When Ca6Bi2P in P2_1/c, monoclinic is calculated with r2SCAN+rVV10, the resistivity times mean free path along worst axis is 694 ×10⁻¹⁶ Ω m² and the spin polarisation of current is 5 %.

We ran r²SCAN on Sc2Pd3In2 in R-3m, rhombohedral and found that its resistivity times mean free path along worst axis is 30.7 ×10⁻¹⁶ Ω m².

When Ba4NTe2 in I4/mmm, tetragonal is calculated with r2SCAN+rVV10, the resistivity times mean free path along worst axis is 90.7 ×10⁻¹⁶ Ω m².

When Ba3In4Ge2 in C2/m, monoclinic is calculated with r²SCAN, the resistivity times mean free path along worst axis is 63.7 ×10⁻¹⁶ Ω m².

We ran r²SCAN on CeRhSb in Pnma, orthorhombic and found that its resistivity times mean free path along worst axis is 29.9 ×10⁻¹⁶ Ω m².

When ZrNiZn2 in Cmcm, orthorhombic is calculated with r²SCAN, the resistivity times mean free path along worst axis is 13.9 ×10⁻¹⁶ Ω m².

We ran r2SCAN+rVV10 on MgBi2 in Cmcm, orthorhombic and found that its resistivity times mean free path along worst axis is 29.5 ×10⁻¹⁶ Ω m².

When LaNi9Si2 in I4_1/amd, tetragonal is calculated with r²SCAN, the resistivity times mean free path along worst axis is 27.4 ×10⁻¹⁶ Ω m².

We ran r²SCAN on HfZr4N6 in Cmcm, orthorhombic and found that its resistivity times mean free path along worst axis is 48.0 ×10⁻¹⁶ Ω m².

When CaZr2S4 in Cmcm, orthorhombic is calculated with r²SCAN, the resistivity times mean free path along worst axis is 69.1 ×10⁻¹⁶ Ω m².

When LaPt2In5 in Immm, orthorhombic is calculated with r²SCAN, the resistivity times mean free path along worst axis is 26.4 ×10⁻¹⁶ Ω m².

We ran r²SCAN on ScNi2B in P6_222, hexagonal and found that its resistivity times mean free path along worst axis is 84.8 ×10⁻¹⁶ Ω m².

We ran r²SCAN on HfZrZnAl in I-4m2, tetragonal and found that its resistivity times mean free path along worst axis is 24.9 ×10⁻¹⁶ Ω m².

When Ti4Ir2In5 in P2/m, monoclinic is calculated with r²SCAN, the resistivity times mean free path along worst axis is 71.0 ×10⁻¹⁶ Ω m².

When Sc5As4S in Immm, orthorhombic is calculated with r²SCAN, the resistivity times mean free path along worst axis is 30.0 ×10⁻¹⁶ Ω m².

We ran r²SCAN on Ba2Cu in C2/m, monoclinic and found that its resistivity times mean free path along worst axis is 35.8 ×10⁻¹⁶ Ω m² and its spin polarisation of current is -1 %.

When Sr2Pt4InBi3 in P-4m2, tetragonal is calculated with r2SCAN+rVV10, the resistivity times mean free path along worst axis is 46.5 ×10⁻¹⁶ Ω m².

We ran r²SCAN on ScCu2In in P63/mmc and found that its resistivity times mean free path along worst axis is 25.4 ×10⁻¹⁶ Ω m².

When Pd4Au4Bi in I4/mmm, tetragonal is calculated with r²SCAN, the resistivity times mean free path along worst axis is 20.4 ×10⁻¹⁶ Ω m².

We ran r²SCAN on Pd2AuGa in P4/mmm, tetragonal and found that its resistivity times mean free path along worst axis is 11.8 ×10⁻¹⁶ Ω m².

We ran r²SCAN on Ru2Ga13 in P-1, triclinic and found that its resistivity times mean free path along worst axis is 62.0 ×10⁻¹⁶ Ω m².

When LaRhPdIn in P-6m2, hexagonal is calculated with r²SCAN, the resistivity times mean free path along worst axis is 25.9 ×10⁻¹⁶ Ω m².

When NiSbTe in Pmn2_1, orthorhombic is calculated with r²SCAN, the resistivity times mean free path along worst axis is 15.7 ×10⁻¹⁶ Ω m².

When 1T-TiSe2 in P-3m1, trigonal is calculated with r2SCAN+rVV10, the resistivity times mean free path along worst axis is 270 ×10⁻¹⁶ Ω m².